- Ga1 Ge1 O6 Ru1 [P42nm, #102]: r²SCAN shear modulus of elasticity 109 GPa, modulus of elasticity in tension 283 GPa
- Ba2 Bi2 O2 S3 [C2/m, #12]: r2SCAN+rVV10 shear modulus of elasticity 26.7 GPa, modulus of elasticity in tension 67.6 GPa, Poisson's ratio 0.27, mass per unit volume 6.20 g/cm^3, B 46.1 GPa, universal anisotropy index A^U 0.52
- La4 Mg1 Mo2 O12 [C2/m, #12]: r2SCAN+U shear modulus of elasticity 46 GPa, modulus of elasticity in tension 124 GPa
- Ga2 La3 Rh4 Si2 [Immm, #71]: r²SCAN shear modulus of elasticity 39.5 GPa, modulus of elasticity in tension 106 GPa, Poisson's ratio 0.34, mass per unit volume 7.68 g/cm^3, B 112 GPa
- Ca1 In1 Rh1 [Pnma, #62]: r²SCAN shear modulus of elasticity 24.5 GPa, modulus of elasticity in tension 66.5 GPa, Poisson's ratio 0.36, mass per unit volume 6.55 g/cm^3, B 76.1 GPa, universal anisotropy index A^U 0.60
- octalithium silicate [P63cm, #185]: r²SCAN shear modulus of elasticity 61.8 GPa, modulus of elasticity in tension 149 GPa, Poisson's ratio 0.21, mass per unit volume 2.24 g/cm^3, B 84.6 GPa, universal anisotropy index A^U 0.05
- Au1 Ga1 Mg2 [P21/m, #11]: r²SCAN shear modulus of elasticity 29.8 GPa, modulus of elasticity in tension 77.8 GPa, Poisson's ratio 0.31, mass per unit volume 7.06 g/cm^3, B 61.2 GPa, universal anisotropy index A^U 1.6
- N2 Th1 Y1 [P4/mmm, #123]: r²SCAN shear modulus of elasticity 103 GPa, modulus of elasticity in tension 259 GPa
- Tb2TiO5 [Pnma]: r²SCAN shear modulus of elasticity 71.4 GPa, modulus of elasticity in tension 185 GPa, Poisson's ratio 0.29, mass per unit volume 6.83 g/cm^3, B 149 GPa, universal anisotropy index A^U 0.21
- La2HfO5 [Pnma]: r²SCAN shear modulus of elasticity 54.6 GPa, modulus of elasticity in tension 143 GPa, Poisson's ratio 0.31, mass per unit volume 6.79 g/cm^3, B 122 GPa, universal anisotropy index A^U 0.23
- Ga8 Mn1 Sc2 [P4/mmm, #123]: r²SCAN shear modulus of elasticity 47.9 GPa, modulus of elasticity in tension 120 GPa, Poisson's ratio 0.26, mass per unit volume 6.34 g/cm^3, B 82.4 GPa, universal anisotropy index A^U 0.13
- Ir3 Li1 [Imm2, #44]: r²SCAN shear modulus of elasticity 124 GPa, modulus of elasticity in tension 323 GPa, Poisson's ratio 0.30, mass per unit volume 17.8 g/cm^3, B 266 GPa, universal anisotropy index A^U 0.44
- ZnBeS2 [Pmn21]: r²SCAN shear modulus of elasticity 49.2 GPa, modulus of elasticity in tension 124 GPa, Poisson's ratio 0.26, mass per unit volume 3.41 g/cm^3, B 86.3 GPa, universal anisotropy index A^U 0.58
- Ba7 Nb6 O21 [R-3m, #166]: r²SCAN shear modulus of elasticity 71 GPa, modulus of elasticity in tension 182 GPa
- thallium selenide iodide [P4/mnc, #128]: r2SCAN+rVV10 shear modulus of elasticity 10.7 GPa, modulus of elasticity in tension 26.3 GPa, Poisson's ratio 0.23, mass per unit volume 7.46 g/cm^3, B 16.2 GPa, universal anisotropy index A^U 0.09; vs lab value: density 7.4 g/cm³ (tetragonal)
- Ge1 Pd6 Sn2 [P-6, #174]: r²SCAN shear modulus of elasticity 38 GPa, modulus of elasticity in tension 106 GPa